With MACE-MPA-0 (machine-learned potential), we obtain for RhNi4 intermetallic in Immm, No. 71 a unit-cell volume (10 atoms) of 117.1 Å³.